Simulation summary

- Mo2Rh3Zn (space group P4/mmm): r²SCAN bulk modulus 250 GPa
- Sc3Al (space group Pm-3m): r²SCAN colour CIELAB (L*) 80, colour CIELAB (a*) 0.00, colour CIELAB (b*) 13, colour CIELAB (C*) 13
- MnIr3 (space group Pm-3m): r²SCAN bulk modulus 287 GPa
- CaSn2N2 (space group R-3m): r2SCAN+rVV10 electrons per atom (filled shells, Sn 5s) 1.6, band centre from the valence band top (filled shells, Sn 5s) -5.22 eV, electrons per atom (filled shells, Sn 5p) 1.6, band centre from the valence band top (filled shells, Sn 5p) -2.67 eV, electrons per atom (filled shells, N 2p) 4.4, band centre from the valence band top (filled shells, N 2p) -2.90 eV
- LaGaO3/K0.5Ag0.5TaO3 heterostructure on BaTiO3(001): a dielectric-dependent hybrid + SOC hole barrier from the first layer into the second -0.209 eV, calculated first layer's gap 5.45 eV, calculated second layer's gap 3.58 eV
- CaAgSb (space group Pnma), C on Sb's site, in the growth that favours it most: r2SCAN with HSE06 band edges formation energy with Fermi level at valence band top (charge 0) 3.24 eV, formation energy with Fermi level at valence band top (charge -1) 3.24 eV
- α-quartz GeO2 (space group P3_121), Y_Ge: HSE (remark: Y_Ge can rearrange into a lower defect) transition level above valence band (0/-1) 1.75 eV, transition level below conduction band (0/-1) 3.72 eV
- RbSrScCl6 (space group P-31c): r2SCAN+rVV10 shifted to the HSE06 gap refractive index at long wavelengths 1.63, electronic permittivity 2.66, refractive index at 589 nm 1.66, birefringence at long wavelengths 0.016, birefringence at 589 nm 0.017, Abbe number 38
- Ti3Si2 (space group P4/mbm): optB86b-vdW formation energy -0.77 eV/atom
- V2Mo2Al3 (space group R-3m), neutral v_V, 28-atom supercell, elemental reference states: MACE-MPA-0 (machine-learned potential) formation energy 1.89 eV
- Cu2GeSiAs4 (space group I-4): r²SCAN bulk modulus 79 GPa
- MgCd3O4 (space group P-43m), H_i, at the chemical potential limit most favorable to the defect: r2SCAN with HSE06 band edges formation energy with Fermi level at valence band top (charge +1) -1.40 eV, formation energy with Fermi level at valence band top (charge 0) 0.40 eV
- monoclinic HfO2, Li_i–In_Hf pair: HSE binding energy (positive if they attract) (Fermi level at mid-gap) 0.52 eV, binding energy (positive if they attract) (between neutral defects) 5.37 eV
- Sr2InSbP (space group P2_1/m): r2SCAN+rVV10 states at the Fermi level per eV per atom of its element (Sr 4d) 0.28, states at the Fermi level per eV per atom of its element (In 5s) 0.15, states at the Fermi level per eV per atom of its element (In 5p) 0.52, states at the Fermi level per eV per atom of its element (Sb 5s) 0.016, states at the Fermi level per eV per atom of its element (Sb 5p) 0.44, states at the Fermi level per eV per atom of its element (P 3p) 0.25
- SrPd2SnBi (space group P4/nmm): r²SCAN unscreened plasma energy of free electrons 4.91 eV, least unscreened plasma energy over polarisations 4.09 eV, lowest plasmon 11.20 eV, plasmonic quality −ε1/ε2 at 633 nm 1.0, sunlight absorbed by an opaque piece 38 %, daylight through a 10 nm film 52 %
- Cr3C2 (space group Cmcm), (100) surface, ending in Cr3C2 over Cr3C2: r²SCAN surface energy 2.95 J/m2
- Ti2TaB4 (space group Immm): r²SCAN electrons per atom (filled shells, Ti 3d) 2.9, band centre from the Fermi level (filled shells, Ti 3d) -2.00 eV, electrons per atom (filled shells, Ta 5d) 3.9, band centre from the Fermi level (filled shells, Ta 5d) -4.21 eV, electrons per atom (filled shells, B 2p) 2.6, band centre from the Fermi level (filled shells, B 2p) -4.72 eV
- CaPd3In2 (space group P6_3/mmc): r²SCAN (remark: metallic, and in good metals electrons carry most of the heat) bulk over shear modulus 2.51, longitudinal sound speed 4.08 km/s, transverse sound speed 2.08 km/s, mean sound speed 2.33 km/s, Debye temperature 258 K, minimum lattice thermal conductivity 0.64 W/(m K)
- ZrGa2 (space group Imma): r²SCAN mean Bader charge (Zr) 1.30 e, mean Bader charge (Ga) -0.65 e
- Rb2Na2BaBi2 (space group R-3m): r2SCAN+rVV10 calculated least direct gap with spin-orbit coupling 0.26 eV
- Ca4CuZn (space group P4/mmm): r²SCAN formation energy -0.09 eV/atom
- Y2Pt9Al (space group Cmmm): r²SCAN elastic constant (C11) 296 GPa, elastic constant (C12) 145 GPa, elastic constant (C13) 138 GPa, elastic constant (C22) 298 GPa, elastic constant (C23) 120 GPa, elastic constant (C33) 359 GPa
- AgSb(PO4)2 (space group P-3), valence-band holes: r2SCAN + SOC Seebeck coefficient at 300 K (doping 1e+18 per cm³) 669 μV/K, Seebeck coefficient at 300 K (doping 1e+19 per cm³) 471 μV/K, Seebeck coefficient at 300 K (doping 1e+20 per cm³) 276 μV/K, Seebeck coefficient at 300 K (doping 1e+21 per cm³) 108 μV/K
- Ba6BiB3S12 (space group P2_1/c), structure from r2SCAN with the rVV10 vdW correction: CAM-B3LYP calculated least direct gap 6.28 eV
- La6CoRh2Ir (space group R3): r²SCAN calculated band gap with spin-orbit coupling 0.00 eV
- Mg2Y3Ag (space group P4/mmm): r²SCAN phonon-limited resistivity at 300 K 49.8 μΩ cm
- LiScNiSi(331) (space group F-43m), NM calculation: r²SCAN (remark: may be polar) surface energy 1.47 J/m2
- SnPb3S3Se (space group Pmmm): GGA-PBEsol lowest optical phonon at the zone centre (negative if imaginary) -44.32 cm⁻¹
- SrRh6Se8 (space group R-3): r²SCAN states at the Fermi level 0.45 per eV per atom
- TiMnPtGa (space group F-43m): r²SCAN interband ε2 (0.5 eV) 28, interband ε2 (0.75 eV) 24, interband ε2 (1 eV) 29, interband ε2 (1.25 eV) 24, interband ε2 (1.5 eV) 25, interband ε2 (2 eV) 26
- Na2CeP2 (space group P-3m1): r²SCAN mean Bader basin volume (Na) 10.2 Å³, mean Bader basin volume (Ce) 20.7 Å³, mean Bader basin volume (P) 39.0 Å³
- LaCu2In (space group Pmma): r²SCAN net magnetic moment 0.04 μB/atom